Task: estimate the r2SCAN result for Pd<sub>5</sub>TlTe (P4/mmm).
Answer: ħω_p (intraband, unscreened) 3.52 eV, lowest of the three principal unscreened plasma energies 3.44 eV, localised surface plasmon Q factor (−ε<sub>1</sub>/ε<sub>2</sub>) for 633 nm light 0.50, solar absorptance α<sub>s</sub> (opaque) 38 %, visible light transmission (VLT) through a 10 nm film 24 % and bandwidth of hyperbolic dispersion 0.00 eV

Task: estimate the r2SCAN result for Zn<sub>3</sub>Al<sub>2</sub> (Fddd).
Answer: ħω_p (intraband, unscreened) 9.41 eV, lowest of the three principal unscreened plasma energies 7.45 eV, first (lowest) plasmon energy 14.21 eV, localised surface plasmon Q factor (−ε<sub>1</sub>/ε<sub>2</sub>) for 633 nm light 0.59, solar absorptance α<sub>s</sub> (opaque) 18 % and visible light transmission (VLT) through a 10 nm film 6 %

Task: estimate the r2SCAN result for Mg<sub>2</sub>Ir<sub>3</sub>Sn (Cmmm).
Answer: ħω_p (intraband, unscreened) 5.71 eV, lowest of the three principal unscreened plasma energies 5.55 eV, first (lowest) plasmon energy 18.37 eV, localised surface plasmon Q factor (−ε<sub>1</sub>/ε<sub>2</sub>) for 633 nm light 0.02, solar absorptance α<sub>s</sub> (opaque) 42 % and visible light transmission (VLT) through a 10 nm film 28 %

Q: What does r2SCAN give for NbNiGa (P6<sub>3</sub>/mmc)?
A: The ħω_p (intraband, unscreened) is 4.75 eV, the lowest of the three principal unscreened plasma energies is 2.96 eV, the first (lowest) plasmon energy is 19.04 eV, the solar absorptance α<sub>s</sub> (opaque) is 42 %, the visible light transmission (VLT) through a 10 nm film is 22 % and the bandwidth of hyperbolic dispersion is 0.00 eV.

Task: estimate the r2SCAN result for HfPtGa (P-62m).
Answer: ħω_p (intraband, unscreened) 3.36 eV, lowest of the three principal unscreened plasma energies 0.77 eV, first (lowest) plasmon energy 15.83 eV, interband absorption onset energy 0.31 eV, solar absorptance α<sub>s</sub> (opaque) 47 % and visible light transmission (VLT) through a 10 nm film 17 %

Q: What does r2SCAN give for NbWRhIr (I-4m2)?
A: The ħω_p (intraband, unscreened) is 7.42 eV, the lowest of the three principal unscreened plasma energies is 6.59 eV, the first (lowest) plasmon energy is 9.77 eV, the solar absorptance α<sub>s</sub> (opaque) is 36 %, the visible light transmission (VLT) through a 10 nm film is 11 % and the bandwidth of hyperbolic dispersion is 0.00 eV.

Q: What does r2SCAN give for La<sub>2</sub>CuZn<sub>3</sub>Al<sub>4</sub> (P-4m2)?
A: The ħω_p (intraband, unscreened) is 4.60 eV, the lowest of the three principal unscreened plasma energies is 3.99 eV, the first (lowest) plasmon energy is 13.21 eV, the localised surface plasmon Q factor (−ε<sub>1</sub>/ε<sub>2</sub>) for 633 nm light is 0.01, the solar absorptance α<sub>s</sub> (opaque) is 41 % and the visible light transmission (VLT) through a 10 nm film is 21 %.

Task: estimate the r2SCAN result for RhIrGa<sub>2</sub> (Fm-3m).
Answer: ħω_p (intraband, unscreened) 5.20 eV, first (lowest) plasmon energy 19.84 eV, solar absorptance α<sub>s</sub> (opaque) 46 %, visible light transmission (VLT) through a 10 nm film 27 % and average interband dielectric loss factor ε″ over the 800–2500 nm band 21

Q: What does r2SCAN give for NbCuGa (P2<sub>1</sub>/m)?
A: The ħω_p (intraband, unscreened) is 3.95 eV, the lowest of the three principal unscreened plasma energies is 3.45 eV, the first (lowest) plasmon energy is 18.01 eV, the solar absorptance α<sub>s</sub> (opaque) is 44 %, the visible light transmission (VLT) through a 10 nm film is 21 % and the bandwidth of hyperbolic dispersion is 0.00 eV.

Q: What does r2SCAN give for SrScPd<sub>2</sub>Al<sub>4</sub> (Amm2)?
A: The ħω_p (intraband, unscreened) is 3.74 eV, the lowest of the three principal unscreened plasma energies is 3.35 eV, the first (lowest) plasmon energy is 13.85 eV, the localised surface plasmon Q factor (−ε<sub>1</sub>/ε<sub>2</sub>) for 633 nm light is 0.07, the solar absorptance α<sub>s</sub> (opaque) is 41 % and the visible light transmission (VLT) through a 10 nm film is 25 %.

Task: estimate the r2SCAN+rVV10 result for Ba3Au2 (R-3m).
Answer: ħω_p (intraband, unscreened) 1.95 eV, lowest of the three principal unscreened plasma energies 1.68 eV, first (lowest) plasmon energy 3.22 eV, optical transparency window width ΔE above the plasmon 0.63 eV, localised surface plasmon Q factor (−ε<sub>1</sub>/ε<sub>2</sub>) for 633 nm light 1.1 and solar absorptance α<sub>s</sub> (opaque) 36 %

Task: estimate the r2SCAN result for Sc<sub>3</sub>NiRh<sub>2</sub>Sn<sub>3</sub> (P-62m).
Answer: ħω_p (intraband, unscreened) 3.18 eV, lowest of the three principal unscreened plasma energies 2.11 eV, first (lowest) plasmon energy 15.25 eV, solar absorptance α<sub>s</sub> (opaque) 47 %, visible light transmission (VLT) through a 10 nm film 23 % and bandwidth of hyperbolic dispersion 0.39 eV

Q: What does r2SCAN give for Ta<sub>2</sub>Sn (I4/mmm)?
A: The ħω_p (intraband, unscreened) is 4.35 eV, the lowest of the three principal unscreened plasma energies is 4.13 eV, the first (lowest) plasmon energy is 19.72 eV, the interband absorption onset energy is 0.35 eV, the solar absorptance α<sub>s</sub> (opaque) is 46 % and the visible light transmission (VLT) through a 10 nm film is 20 %.

Q: What does r2SCAN give for V<sub>2</sub>CuSn (P4/mmm)?
A: The ħω_p (intraband, unscreened) is 3.69 eV, the lowest of the three principal unscreened plasma energies is 3.44 eV, the first (lowest) plasmon energy is 15.33 eV, the solar absorptance α<sub>s</sub> (opaque) is 49 %, the visible light transmission (VLT) through a 10 nm film is 19 % and the bandwidth of hyperbolic dispersion is 0.00 eV.

Task: estimate the r2SCAN result for SrNi<sub>2</sub>P<sub>2</sub> (I4/mmm).
Answer: ħω_p (intraband, unscreened) 4.93 eV, lowest of the three principal unscreened plasma energies 3.21 eV, first (lowest) plasmon energy 16.37 eV, localised surface plasmon Q factor (−ε<sub>1</sub>/ε<sub>2</sub>) for 633 nm light 0.61, solar absorptance α<sub>s</sub> (opaque) 41 % and visible light transmission (VLT) through a 10 nm film 56 %

Task: estimate the r2SCAN result for Sc<sub>3</sub>RhN (Cmcm).
Answer: ħω_p (intraband, unscreened) 2.26 eV, lowest of the three principal unscreened plasma energies 1.43 eV, first (lowest) plasmon energy 11.57 eV, localised surface plasmon Q factor (−ε<sub>1</sub>/ε<sub>2</sub>) for 633 nm light 0.05, solar absorptance α<sub>s</sub> (opaque) 49 % and visible light transmission (VLT) through a 10 nm film 44 %